Calculated properties

optB88-vdW predicts that Ti3AuC in Pm-3m has a unit cell volume of 72.80 Å³, a number of atoms in the cell of 5 and a volume per atom of 14.56 Å³. DFT (PBEsol) gives the vanadium niobium oxide VNbO$_4$ in P$\bar{4}$2$_1$m a unit cell volume (12 atoms) of 129.0 Å³. DFT (PBEsol) gives CrMoSi$_2$C$_4$ in P3m1 a unit cell volume of 175.5 Å³ and a number of formula units Z of 2. r2SCAN meta-GGA predicts that Cr6TcOs in Pm-3 has a unit cell volume of 100.4 Å³ and a number of formula units Z of 1. r2SCAN meta-GGA predicts that intermetallic La$_2$PdIrIn$_4$ in Amm2 has a unit cell volume (16 atoms) of 377.4 Å³ and a volume per atom of 23.59 Å³. HSEsol predicts that the cesium platinum arsenide Cs$_2$PtAs$_2$ in Cmcm has a unit cell volume of 699.6 Å³, a number of formula units Z of 4 and a volume per atom of 34.98 Å³. GFN1-xTB (tight binding) predicts that delta′-dititanium nitride in I4$_1$/amd has a unit cell volume (12 atoms) of 146.8 Å³. AM05 gives NiAs-type aluminum arsenide a unit cell volume of 72.19 Å³ and a number of atoms in the cell of 4. PET-OMAD-S (machine-learned potential) gives BaYAgSSe$_2$ in Cmcm a unit cell volume (Z = 4) of 597.3 Å³ and a volume per atom of 24.89 Å³. r2SCAN meta-GGA predicts that SiB20P20 in P1 has a unit cell volume of 970.9 Å³ and a number of formula units Z of 2. rev-vdW-DF2 gives copper stannate (CuSnO$_3$) in Pmma a unit cell volume of 118.6 Å³ and a number of atoms in the cell of 10. SevenNet-0 (machine-learned potential) gives MoNb$_3$C$_2$N$_2$ in P3m1 a unit cell volume (Z = 1) of 89.76 Å³. r2SCAN meta-GGA predicts that the barium aluminum silicide Ba$_3$Al$_2$Si$_4$ in C2/m has a unit cell volume of 482.8 Å³ and a number of atoms in the cell of 18. MACE-MPA-0 (machine-learned potential) gives BiSi$_2$TaO$_8$ in I$\bar{4}$m2 a unit cell volume (Z = 2) of 285.9 Å³. r2SCAN meta-GGA gives SmCl2F in C2/c a unit cell volume (16 atoms) of 350.2 Å³. SCAN predicts that the lithium zinc germanide Li$_2$ZnGe in F$\bar{4}$3m has a unit cell volume (16 atoms) of 224.3 Å³.